Calculated properties

Cu3CdTi4O12 (Im-3); RPBE; calculated least direct gap 0.66 eV
S₄I₂O₁₅ (P1); r2SCAN+rVV10; vibrational free energy (50 K) 91 meV/atom; vibrational free energy (100 K) 89 meV/atom; vibrational free energy (200 K) 78 meV/atom; vibrational free energy (298 K) 61 meV/atom; vibrational free energy (600 K) -23 meV/atom; vibrational free energy (1000 K) -185 meV/atom
BaGa2Ge2 (Cmcm), (100) surface, 8.8 Å film; hybrid DFT (HSE06) (remark: doubtful: it includes the strain energy of another functional's geometry); surface energy 0.68 J/m²
NaLa₅S₈ (I4̄); DFT (r2SCAN); energy above hull 0.0 meV/atom; cohesive energy 5.58 eV/atom; density 4.82 g/cm³